Formula & Space group & Case & Theory & Result \\
\hline
Cu$_{2}$RhSn & P4/mmm, no. 123 & - & r2SCAN & N(E$_{F}$) including spin-orbit coupling 0.56 per eV per atom \\
Sn$_{4}$SbTeSe$_{2}$ & P2/m, no. 10 & 121Sb Mössbauer parameters & r2SCAN+rVV10 & Sb isomer shift relative to InSb -0.32 mm/s; Sb quadrupole interaction eQV_zz -1.54 mm/s; V$_{zz}$(Sb) 3.52 ×10²¹ V/m²; EFG asymmetry parameter η at the Sb site 0.03 \\
W$_{2}$AlGeSi$_{2}$ & Aem2, no. 39 & - & r2SCAN & volume per atom 14.2 Å^3/atom \\
Cu$_{2}$PSe$_{4}$F & Fmm2, no. 42 & - & r2SCAN+rVV10 & volume per atom 21.4 Å^3/atom \\
wurtzite gallium antimonide & - & Si-for-Ga substitution, growth conditions most conducive to defect formation & r2SCAN+rVV10 with HSE06 band edges & ΔE$_{f}$(q = +1) with the Fermi energy at the VBM 0.52 eV; ΔE$_{f}$(q = 0) with the Fermi energy at the VBM 1.25 eV; ΔE$_{f}$(q = -1) with the Fermi energy at the VBM 2.24 eV \\
Pd15CuZn4 & P4/mmm & - & r2SCAN & volume-normalized absorption cross section of a small nanosphere in water (400–700 nm) 18 μm²/μm³; volume-normalized absorption cross section of a small nanosphere in water (700–1350 nm) 4.3 μm²/μm³ \\
Y5PtSe4 & I4/mmm & - & r2SCAN & intraband plasma frequency 3.66 eV; RMS Fermi velocity 4.78 ×10⁵ m/s; figure of merit ρ$_{0λ}$ 19.6 ×10⁻¹⁶ Ω m²; ω$_{p}$,min 2.73 eV; ω$_{p}$,max 4.04 eV; electrical resistivity times electron mean free path (ρ·λ) for transport along the best axis 18.1 ×10⁻¹⁶ Ω m² \\
harmunite (calcium ferrite) & - & (1 0 0)-oriented surface, Ca termination above O & r2SCAN+U & occupied surface-state level above the bulk VBM 0.25 eV; E$_{CBM}$ − E$_{SS}$ (lowest unoccupied surface state) 0.13 eV; tensile surface stress τ averaged over in-plane directions -0.2 N/m \\
FrZnAmTe$_{3}$ & Cmcm, no. 63 & - & r2SCAN+rVV10 & heat of formation -1.14 eV/atom \\
NiHCl$_{4}$ & P$\bar{1}$, no. 2 & - & HSE06 & largest unsigned sphere-projected magnetic moment among nickel sites 1.67 μ_B; largest unsigned sphere-projected magnetic moment among chlorine sites 0.10 μ_B \\
ZnVO(SeO$_{3}$)$_{2}$ & P2$_{1}$/c, no. 14 & - & r2SCAN+U & V$_{zz}$(Zn) 2.21 ×10²¹ V/m²; EFG asymmetry parameter η at the Zn site 0.61; magnitude of e²qQ/h at the Zn site 6.52 MHz; highest NQR transition frequency for Zn 1.84 MHz; V$_{zz}$(V) 5.50 ×10²¹ V/m²; EFG asymmetry parameter η at the V site 0.46 \\
MgZrN$_{2}$ & I4$_{1}$/amd, no. 141 & - & a thermal average over PBEsol's bands (fitted to HSE06's, with spin-orbit coupling) & hole transport effective mass m*$_{σ}$ from HSE06 bands 0.716 m₀ \\
stannite-type Cu$_{2}$CdGeTe$_{4}$ & - & - & PET-OMAD-S (machine-learned potential) & heat of formation -0.12 eV/atom \\
Sr$_{2}$Cu$_{2}$O$_{3}$ & C2/m, no. 12 & - & HSE06 & calculated VBM–CBM gap 3.50 eV \\
Mg$_{2}$LaNbO$_{6}$ & R3, no. 146 & - & optB86b-vdW & calculated lowest direct bandgap 3.666 eV \\
RbLaS2 & R-3m & - & r2SCAN+rVV10 and r2SCAN & Fröhlich coupling constant α for electrons 2.39; e⁻ polaron binding energy 83 meV; polaron mass for electrons 1.1 m₀; hole Fröhlich coupling constant 3.16; binding energy E$_{pol}$ of a hole polaron 110 meV; polaronic hole mass 2.6 m₀ \\